[r2SCAN+rVV10] La5Bi4S (space group Immm): interband ε2 (3 eV) = 11, interband ε2 (5 eV) = 9.5
[r²SCAN] Mn2MoAl (space group P4/mmm): interband ε2 (0.5 eV) = 34, interband ε2 (0.75 eV) = 22, interband ε2 (1 eV) = 28, interband ε2 (1.25 eV) = 25, interband ε2 (1.5 eV) = 20, interband ε2 (2 eV) = 18
[r2SCAN+rVV10] Y8Bi3SbTe4 (space group R-3m): interband ε2 (0.5 eV) = 2.5, interband ε2 (0.75 eV) = 1.0, interband ε2 (1 eV) = 0.59, interband ε2 (1.25 eV) = 1.0, interband ε2 (1.5 eV) = 2.7, interband ε2 (2 eV) = 5.6
[r²SCAN] SrNi2RuGa4 (space group R-3m): interband ε2 (0.5 eV) = 26, interband ε2 (0.75 eV) = 30, interband ε2 (1 eV) = 14, interband ε2 (1.25 eV) = 21, interband ε2 (1.5 eV) = 25, interband ε2 (2 eV) = 16
[r²SCAN] Ti4AuIn (space group Cmmm): interband ε2 (0.5 eV) = 54, interband ε2 (0.75 eV) = 47, interband ε2 (1 eV) = 35, interband ε2 (1.25 eV) = 37, interband ε2 (1.5 eV) = 37, interband ε2 (2 eV) = 24
[r²SCAN] TbNiIn2 (space group Cmcm): interband ε2 (0.5 eV) = 44, interband ε2 (0.75 eV) = 27, interband ε2 (1 eV) = 31, interband ε2 (1.25 eV) = 26, interband ε2 (1.5 eV) = 30, interband ε2 (2 eV) = 19
[r²SCAN] Hf2ZrRh3 (space group P4/mmm): interband ε2 (3 eV) = 9.5, interband ε2 (5 eV) = 13
[r²SCAN] Heusler Cu2ZrAl (space group Fm-3m): interband ε2 (3 eV) = 13, interband ε2 (5 eV) = 13
[r²SCAN] CaPtSi3 (space group I4mm): interband ε2 (3 eV) = 16, interband ε2 (5 eV) = 8.3
[r²SCAN] ScPt9Sb2 (space group P4/mmm): interband ε2 (0.5 eV) = 26, interband ε2 (0.75 eV) = 33, interband ε2 (1 eV) = 24, interband ε2 (1.25 eV) = 26, interband ε2 (1.5 eV) = 23, interband ε2 (2 eV) = 29
[r²SCAN] Zr6In5Ga (space group Immm): interband ε2 (3 eV) = 16, interband ε2 (5 eV) = 13
[r²SCAN] Pd3CuS (space group P21): interband ε2 (0.5 eV) = 57, interband ε2 (0.75 eV) = 55, interband ε2 (1 eV) = 47, interband ε2 (1.25 eV) = 35, interband ε2 (1.5 eV) = 28, interband ε2 (2 eV) = 20